{"compound": "Ca5MgCu4", "space_group": "C2/m", "method": "r2SCAN meta-GGA", "average QTAIM charge of Ca [e]": 1.05, "average QTAIM charge of Mg [e]": 1.29, "average QTAIM charge of Cu [e]": -1.64}
{"compound": "Al₂AsSb", "space_group": "R3m", "method": "r2SCAN meta-GGA", "calculated bandgap [eV]": 1.05}
{"compound": "Co₂CrTi₃(PO₄)₆", "space_group": "R3", "method": "r2SCAN+U", "energy above the convex hull [meV per atom]": 11, "mass density [g/cm3]": 3.37}
{"compound": "trilithium heptaphosphide (Li₃P₇)", "space_group": "P2₁2₁2₁", "method": "r2SCAN meta-GGA", "electron Fröhlich coupling constant": 1.42, "electron polaron binding energy [meV]": 47, "electron-polaron mass m_pol [m_e]": 1.5, "Fröhlich coupling constant α for holes": 1.76, "hole polaron binding energy [meV]": 59, "hole effective mass including the polaron correction [m_e]": 2.6}
{"compound": "HfTiCu", "space_group": "P4/nmm", "method": "r2SCAN meta-GGA", "unit cell dimension a [Å]": 3.072, "c-axis length [Å]": 10.70, "mass density [g/cm3]": 9.535, "average nearest-neighbour interatomic distance [Å]": 2.721, "shortest interatomic distance [Å]": 2.648}
{"compound": "lithium tetraiodoindate (LiInI₄)", "space_group": "P2₁/c", "method": "r2SCAN+rVV10", "In quadrupolar coupling magnitude [MHz]": 77.3, "highest NQR transition frequency for In [MHz]": 11.8}
{"compound": "PdBi", "space_group": "P6₃/mmc", "system": "NM calculation", "method": "r2SCAN+rVV10", "formation energy per atom [eV atom⁻¹]": -0.11}
{"compound": "Ag₃NbS₄", "space_group": "P4̄3m", "system": "holes", "method": "HSE06 with spin–orbit coupling", "thermoelectric power at 900 K and a carrier density of 1e+18 cm⁻³ [μV K⁻¹]": 738, "thermoelectric power at 900 K and a carrier density of 1e+19 cm⁻³ [μV K⁻¹]": 540, "thermoelectric power at 900 K and a carrier density of 1e+20 cm⁻³ [μV K⁻¹]": 343, "thermoelectric power at 900 K and a carrier density of 1e+21 cm⁻³ [μV K⁻¹]": 156}
{"compound": "indium vanadate (InVO₄)", "space_group": "Cmcm", "method": "MS2", "formation energy per atom [eV atom⁻¹]": -2.08}
{"compound": "dysprosium oxymolybdate (Dy₂MoO₆)", "space_group": "C2/c", "method": "r2SCAN meta-GGA", "mean Bader atomic volume of dysprosium [Å3]": 13.1, "mean Bader atomic volume of molybdenum [Å3]": 9.3, "mean Bader atomic volume of oxygen [Å3]": 13.1}
{"compound": "Sc₄RhGa₃", "space_group": "P4/mmm", "method": "r2SCAN meta-GGA", "rigidity modulus [GPa]": 38.8, "Young's modulus E [GPa]": 103, "Poisson coefficient": 0.32, "mass density [g/cm3]": 5.63, "bulk modulus −V(∂P/∂V) [GPa]": 95.5, "elastic anisotropy (universal index)": 2.9}
{"compound": "In₃Ga₂Sb₅", "space_group": "I4̄m2", "method": "DFT (PBEsol)", "polycrystalline shear modulus in the Voigt-Reuss-Hill approximation [GPa]": 23.41, "Young's modulus (Voigt–Reuss–Hill average) [GPa]": 59.99, "stiffness matrix element C11 [GPa]": 80.09, "stiffness matrix element C12 [GPa]": 21.71, "stiffness matrix element C13 [GPa]": 35.04, "stiffness matrix element C33 [GPa]": 67.62}